DFT results

Compound, Symmetry, Functional, Harmonic heat capacity at 298 K by r2SCAN [J/(mol K)]
CsTe2O6, R-3m, "r2SCAN, harmonic, at constant volume", 177.3